First-principles data

Y3IrAu2Zn3 (space group P-62m)
functional: r2SCAN meta-GGA
E$_{hull}$: 22 meV atom⁻¹
cohesive energy: 4.14 eV per atom
N(E$_F$): 0.78 per eV per atom
γ$_{band}$: 16.56 mJ/(mol K²)
mass per unit volume: 9.58 g/cc
formation energy with SOC: -0.742 eV per atom

tetragonal SnTiSe (space group P4/nmm)
functional: r2SCAN meta-GGA
E$_{hull}$: 287 meV atom⁻¹
cohesive energy: 4.06 eV per atom
N(E$_F$): 0.37 per eV per atom
γ$_{band}$: 2.61 mJ/(mol K²)
mass per unit volume: 6.68 g/cc
formation energy with SOC: -0.573 eV per atom

orthorhombic CuNi$_5$Fe$_6$ (space group Cmmm)
functional: r2SCAN meta-GGA
E$_{hull}$: 23 meV atom⁻¹
cohesive energy: 4.66 eV per atom
N(E$_F$): 0.52 per eV per atom
γ$_{band}$: 14.6 mJ/(mol K²)
mass per unit volume: 8.50 g/cc

Ca8Mg2Ni (space group C2/m)
functional: r2SCAN meta-GGA
E$_{hull}$: 69 meV atom⁻¹
cohesive energy: 2.24 eV per atom
N(E$_F$): 0.95 per eV per atom
γ$_{band}$: 24.6 mJ/(mol K²)
mass per unit volume: 1.90 g/cc

tetragonal Al$_2$Co (space group P4/mmm)
functional: r2SCAN meta-GGA
E$_{hull}$: 79 meV atom⁻¹
cohesive energy: 4.33 eV per atom
N(E$_F$): 0.45 per eV per atom
γ$_{band}$: 3.15 mJ/(mol K²)
mass per unit volume: 4.27 g/cc

rhombohedral Al$_7$Ag$_2$YLa$_2$ (space group R$\bar{3}$m)
functional: r2SCAN meta-GGA
E$_{hull}$: 50 meV atom⁻¹
cohesive energy: 4.03 eV per atom
N(E$_F$): 0.33 per eV per atom
γ$_{band}$: 9.4 mJ/(mol K²)
mass per unit volume: 5.19 g/cc

hexagonal SnAg$_3$Mg$_3$ (space group P6$_3$/m)
functional: r2SCAN meta-GGA
E$_{hull}$: 60 meV atom⁻¹
cohesive energy: 2.55 eV per atom
N(E$_F$): 0.29 per eV per atom
γ$_{band}$: 4.76 mJ/(mol K²)
mass per unit volume: 6.27 g/cc
formation energy with SOC: -0.127 eV per atom

cubic AuCo$_4$Se$_8$ (space group F$\bar{4}$3m)
functional: r2SCAN meta-GGA
E$_{hull}$: 47 meV atom⁻¹
cohesive energy: 3.54 eV per atom
N(E$_F$): 0.64 per eV per atom
γ$_{band}$: 19.6 mJ/(mol K²)
mass per unit volume: 6.95 g/cc
formation energy with SOC: -0.268 eV per atom

tetragonal Sn$_4$Al$_3$AgBa$_2$ (space group P$\bar{4}$m2)
functional: r2SCAN meta-GGA
E$_{hull}$: 41 meV atom⁻¹
cohesive energy: 3.46 eV per atom
N(E$_F$): 0.31 per eV per atom
γ$_{band}$: 7.2 mJ/(mol K²)
mass per unit volume: 5.73 g/cc
formation energy with SOC: -0.386 eV per atom

Ba2Mg3In5 (space group P-4m2)
functional: r2SCAN meta-GGA
E$_{hull}$: 94 meV atom⁻¹
cohesive energy: 2.49 eV per atom
N(E$_F$): 0.45 per eV per atom
γ$_{band}$: 10.5 mJ/(mol K²)
mass per unit volume: 5.08 g/cc

L21 InAu$_2$Y
functional: r2SCAN meta-GGA
E$_{hull}$: 0.0 meV atom⁻¹
cohesive energy: 4.12 eV per atom
N(E$_F$): 0.39 per eV per atom
γ$_{band}$: 3.68 mJ/(mol K²)
mass per unit volume: 11.82 g/cc
formation energy with SOC: -0.781 eV per atom

tetragonal Al$_9$ZnSc$_2$ (space group P4/mmm)
functional: r2SCAN meta-GGA
E$_{hull}$: 54 meV atom⁻¹
cohesive energy: 3.76 eV per atom
N(E$_F$): 0.42 per eV per atom
γ$_{band}$: 11.9 mJ/(mol K²)
mass per unit volume: 3.29 g/cc